{"formula": "BaCe₂MnN₄", "sg": "Cmcm", "xc": "r²SCAN", "nearest-neighbour bond length d(Mn–N) [Å]": 1.98, "nearest-neighbour bond length d(Ce–N) [Å]": 2.34, "nearest-neighbour bond length d(Ba–N) [Å]": 2.93}
{"formula": "C₁₂H₁₄Cl₂N₂Zn", "sg": "C2/c", "xc": "r²SCAN+rVV10", "nearest-neighbour bond length d(N–H) [Å]": 1.02, "nearest-neighbour bond length d(H–C) [Å]": 1.08, "d_NN(C–C) [Å]": 1.39, "nearest-neighbour bond length d(N–Zn) [Å]": 2.04, "nearest-neighbour bond length d(Zn–Cl) [Å]": 2.25}
{"formula": "AlNiPtTi", "sg": "F4̄3m", "xc": "r²SCAN", "nearest-neighbour bond length d(Ni–Al) [Å]": 2.62, "nearest-neighbour bond length d(Ti–Ni) [Å]": 2.62, "nearest-neighbour bond length d(Ti–Pt) [Å]": 2.62}
{"formula": "As₈Ga₇In", "sg": "F4̄3m", "xc": "r²SCAN", "nearest-neighbour bond length d(Ga–As) [Å]": 2.45, "nearest-neighbour bond length d(In–As) [Å]": 2.57}
{"formula": "Pd2IrTe4", "sg": "C2/m", "xc": "r²SCAN", "nearest-neighbour bond length d(Pd–Te) [Å]": 2.68, "nearest-neighbour bond length d(Ir–Te) [Å]": 2.70}
{"formula": "MoNbTa₂", "sg": "P4/mmm", "xc": "r²SCAN", "nearest-neighbour bond length d(Ta–Mo) [Å]": 2.82, "nearest-neighbour bond length d(Ta–Nb) [Å]": 2.82}
{"formula": "CoInZrS3", "sg": "Cmcm", "xc": "r²SCAN", "nearest-neighbour bond length d(Co–S) [Å]": 2.26, "nearest-neighbour bond length d(Zr–S) [Å]": 2.58, "nearest-neighbour bond length d(In–S) [Å]": 3.05}
{"formula": "RbSr2IO6", "sg": "R-3", "xc": "r²SCAN", "nearest-neighbour bond length d(I–O) [Å]": 1.89, "nearest-neighbour bond length d(Sr–O) [Å]": 2.48, "nearest-neighbour bond length d(Rb–O) [Å]": 2.75}
{"formula": "Ba₇BiS₅", "sg": "Cmcm", "xc": "r²SCAN+rVV10", "nearest-neighbour bond length d(Ba–S) [Å]": 3.10, "nearest-neighbour bond length d(Ba–Bi) [Å]": 3.49}
{"formula": "La2Ir4PtGe3", "sg": "P-4m2", "xc": "r²SCAN", "nearest-neighbour bond length d(Ir–Ge) [Å]": 2.44, "nearest-neighbour bond length d(Ir–Pt) [Å]": 2.58, "nearest-neighbour bond length d(La–Ir) [Å]": 3.21}
{"formula": "Cr₃CuNi₁₂", "sg": "P4/mmm", "xc": "r²SCAN", "nearest-neighbour bond length d(Ni–Cu) [Å]": 2.48, "d_NN(Ni–Ni) [Å]": 2.48, "nearest-neighbour bond length d(Cr–Ni) [Å]": 2.49}
{"formula": "Ba₂Ga₂Sr", "sg": "Immm", "xc": "r²SCAN", "d_NN(Ga–Ga) [Å]": 2.53, "nearest-neighbour bond length d(Ba–Ga) [Å]": 3.46, "nearest-neighbour bond length d(Sr–Ga) [Å]": 3.71}